cubic Li2AuGe in No. 216 by PBEsol+D3(BJ) -> conventional cell volume 223.0 Å³, number of formula units Z 4, volume per atom 13.94 Å³
tetragonal RuIn3 in No. 136 by DFT (PBEsol) -> cell volume 352.8 Å³, number of atoms in the cell 16
orthorhombic AlGaAs2 in No. 46 by DFT (PBEsol) -> cell volume 730.1 Å³, number of formula units Z 8
orthorhombic CaLu2O4 in No. 63 by r2SCAN meta-GGA -> conventional cell volume 373.0 Å³, number of atoms in the cell 28
monoclinic Tl3ErSc2Se6 in No. 12 by r²SCAN+rVV10 -> unit cell volume 633.6 Å³, number of formula units Z 2
monoclinic SiSe2 in No. 15 by CHGNet 0.3.0+D3(BJ) (machine-learned potential) -> unit cell volume 1261 Å³, number of atoms in the cell 48, volume per atom 26.27 Å³
GeSn3Si2N8 in C2 by SevenNet-l3i5 (machine-learned potential) -> cell volume V (28 atoms) 359.8 Å³, volume per atom 12.85 Å³
wurtzite ZnS by PET-MAD-S 1.6 (machine-learned potential) -> unit cell volume 78.43 Å³, number of atoms in the cell 4
rhombohedral ordered Cs0.5Rb0.5H in No. 166 by PBE+D3 -> unit-cell volume (hexagonal axes, 12 atoms) 358.7 Å³, volume per atom 29.89 Å³
trigonal CdHgZn4Se6 in No. 156 by DFT-LDA -> cell volume V 290.9 Å³, number of atoms in the cell 12, volume per atom 24.24 Å³
cubic PbVO3 by r²SCAN+rVV10 -> unit cell volume 57.64 Å³, number of atoms in the cell 5, volume per atom 11.53 Å³
Au6PNbS8 in P-4m2 by SevenNet-l3i5 (machine-learned potential) -> conventional cell volume (16 atoms) 480.4 Å³
triclinic ordered BaTeSe0.5S0.5 in No. 1 by HSE06 hybrid DFT -> volume of the conventional unit cell (6 atoms) 221.3 Å³, volume per atom 36.89 Å³
Be2CdZn2S5 in R3m by r²SCAN+SOC -> volume of the conventional unit cell (hexagonal axes) 555.2 Å³, number of atoms in the cell 30
tetragonal YRh3Sb in No. 107 by r2SCAN meta-GGA -> cell volume V (10 atoms) 190.0 Å³
Mg4CdS5 in R3m by MACE-MPA-0 (machine-learned potential) -> cell volume V (hexagonal axes) 714.7 Å³, number of formula units Z 3
α-SnO in No. 129 by r²SCAN+U -> cell volume 71.60 Å³, number of formula units Z 2
orthorhombic CsKS in No. 62 by MS-PBEl -> cell volume V (Z = 4) 449.4 Å³
triclinic RbN in No. 2 by r2SCAN meta-GGA -> volume of the unit cell (Z = 16) 1211 Å³
Hf5Fe4Ga in P4/mmm by DFT-LDA -> unit cell volume 149.8 Å³, number of formula units Z 1
tetragonal Ir2PdZn4 in No. 139 by r2SCAN meta-GGA -> cell volume 210.1 Å³, number of atoms in the cell 14
monoclinic Al4SiO8 in No. 12 by DFT (PBEsol) -> volume of the conventional unit cell (26 atoms) 249.3 Å³
monoclinic Hg5ZnS5Se in No. 3 by DFT-LDA -> unit cell volume (Z = 1) 289.7 Å³
tetragonal K2Li2SeTe in No. 99 by PET-OMAD-S (machine-learned potential) -> unit cell volume 158.3 Å³, number of formula units Z 1